| formula | space group | functional | ΔE_hull [meV atom⁻¹] | density [g/cm^3] |
|---|---|---|---|---|
| CuCdZnF6 | C2/c, No. 15 | r2SCAN+U | 34 | 5.19 |